{"compound": "nickel zinc germanide Ni2Zn3Ge", "space_group": "Fd-3m", "method": "DFT-r2SCAN", "total magnetic moment [μB per formula unit]": 0.00}
{"compound": "TiGeRuO6", "space_group": "Pmn2_1", "method": "DFT-r2SCAN", "total magnetic moment [μB per formula unit]": 0.00}